Computed values

monoclinic VPd3Pt4 (C2/m) was studied in r2SCAN, where its single-crystal elastic constant C44 equals 126 GPa, its single-crystal elastic constant C55 equals 80.1 GPa, its single-crystal elastic constant C66 equals 123 GPa, its single-crystal elastic constant C15 equals -23.4 GPa, its single-crystal elastic constant C25 equals -6.1 GPa and its single-crystal elastic constant C35 equals 19.1 GPa. Within r2SCAN, monoclinic Ba2MgSi2O7 (C2/c) (at 300 K) is found to have a median mean free path Λ of thermal energy carriers of 28 nm, a median speed of heat-carrying phonons of 2.7 km/s and a median heat-carrier lifetime of 9.6 ps.